## LiZr₃P₄ in I4/mmm
GGA-PBEsol results
unit cell volume (Z = 2): 285.1 Å³

## YPtCrO5 in P-1
r2SCAN+U results
unit cell volume: 695.7 Å³
number of formula units Z: 8
volume per atom: 10.87 Å³